Simulation summary

Pt4GaAl (space group Cmcm) was studied in r2SCAN, where its unit cell volume (24 atoms) equals 358.3 Å³ and its volume per atom equals 14.93 Å³. orthorhombic Ba₂SiO₃(TeO₃) (space group P2₁2₁2₁) was studied in HSE06, where its unit cell volume (40 atoms) equals 705.2 Å³ and its volume per atom equals 17.63 Å³. Within PET-OMAD-S (machine-learned potential), trigonal InAl₂As₃ (space group P3m1) is found to have a unit cell volume (6 atoms) of 147.5 Å³. Within r2SCAN, orthorhombic La₅MnPb₃ (space group Pbcm) is found to have a unit cell volume of 1165 Å³ and a number of atoms in the cell of 36. Within r²SCAN+rVV10, monoclinic BaSnSb₂S₆ (space group C2/c) is found to have a unit cell volume of 1081 Å³ and a number of atoms in the cell of 40. trigonal SrMnPuO₆ (space group P3̄1c) was studied in r2SCAN, where its unit cell volume (18 atoms) equals 256.7 Å³. Ca4P2ClI (space group R-3m) was studied in mBEEF, where its unit cell volume (hexagonal axes, 24 atoms) equals 681.5 Å³. rhombohedral NaNCS (space group R3m) was studied in WC, where its unit cell volume (hexagonal axes, Z = 3) equals 237.0 Å³ and its volume per atom equals 19.75 Å³. cubic CrSe₂ (space group Pa3̄) was studied in TM, where its unit cell volume equals 218.7 Å³ and its number of formula units Z equals 4. Within r²SCAN-L, orthorhombic MgCd₂S₂Se (space group Imm2) is found to have a unit cell volume (12 atoms) of 307.4 Å³. AgCdGaTe3 (space group Cc) was studied in HSE06, where its unit cell volume (Z = 4) equals 777.3 Å³. Within PBEsol, cubic Ba₂P (space group Fd3̄m) is found to have a unit cell volume (48 atoms) of 2271 Å³. cubic perovskite SrNbO₃ was studied in PBEsol, where its unit cell volume (5 atoms) equals 64.88 Å³. Within rVV10, triclinic AsP₃ (space group P1) is found to have a unit cell volume (4 atoms) of 85.35 Å³. rhombohedral GdPtAl₄Ge₂ (space group R3̄m) was studied in SevenNet-l3i5 (machine-learned potential), where its unit cell volume (hexagonal axes) equals 478.6 Å³, its number of atoms in the cell equals 24 and its volume per atom equals 19.94 Å³. Within PET-OMat-S (machine-learned potential), K4CdBi2 (space group R-3m) is found to have a unit cell volume (hexagonal axes, Z = 3) of 1023 Å³. triclinic ScPS₄ (space group P1̄) was studied in r²SCAN+rVV10, where its unit cell volume (Z = 2) equals 263.5 Å³. Within PBEsol, triclinic NbVB₂ (space group P1̄) is found to have a unit cell volume of 161.8 Å³ and a number of formula units Z of 4. orthorhombic CaYPtSi₃ (space group Imm2) was studied in r2SCAN, where its unit cell volume equals 236.2 Å³ and its number of atoms in the cell equals 12. tetragonal SrCaSn₂O₆ (space group P4/mmm) was studied in PBE, where its unit cell volume equals 136.7 Å³, its number of formula units Z equals 1 and its volume per atom equals 13.67 Å³. Within r²SCAN+D3(BJ), TaNbSe (space group P4mm) is found to have a unit cell volume (6 atoms) of 112.3 Å³. Within r²SCAN+SOC, orthorhombic BaAg₂GaSn (space group Imm2) is found to have a unit cell volume of 251.1 Å³, a number of atoms in the cell of 10 and a volume per atom of 25.11 Å³. ScTiCo2Si2 (space group Pmn21) was studied in r2SCAN, where its unit cell volume (12 atoms) equals 165.2 Å³. monoclinic Ba₁₆HfSn₇O₃₂ (space group C2/m) was studied in r²SCANh, where its unit cell volume equals 1830 Å³ and its number of atoms in the cell equals 112. orthorhombic Ca₂RhSi₃ (space group Fmmm) was studied in r2SCAN, where its unit cell volume (Z = 8) equals 994.1 Å³ and its volume per atom equals 20.71 Å³. Within rVV10, monoclinic C₅RuSe₅ (space group C2/c) is found to have a unit cell volume (44 atoms) of 1092 Å³. tetragonal K₂AgF₄ (space group I4/mmm) was studied in PET-MAD-S 1.6 (machine-learned potential), where its unit cell volume (Z = 2) equals 245.0 Å³. Within r2SCAN, CaNi5Ge3 (space group P4/mbm) is found to have a unit cell volume of 502.9 Å³, a number of formula units Z of 4 and a volume per atom of 13.97 Å³. Within HSE06, tetragonal Ti₃Mo₂Cu (space group P4/mmm) is found to have a unit cell volume of 92.30 Å³, a number of formula units Z of 1 and a volume per atom of 15.38 Å³. Within r²SCAN+D4, hexagonal AlB₃N₄ (space group P6̄m2) is found to have a unit cell volume of 85.67 Å³ and a number of formula units Z of 1. Ga3NPAs (space group P3m1) was studied in LDA, where its unit cell volume (Z = 1) equals 104.6 Å³. tetragonal NpSb₂ (space group P4/nmm) was studied in r2SCAN (remark: not the ground state), where its unit cell volume equals 166.4 Å³, its number of formula units Z equals 2 and its volume per atom equals 27.73 Å³.